DFT results

TiTaNb in Fmm2
functional: r2SCAN
mean Bader effective charge QB of Ti: 0.71 e
mean Bader effective charge QB of Ta: -0.44 e
mean Bader effective charge QB of Nb: -0.27 e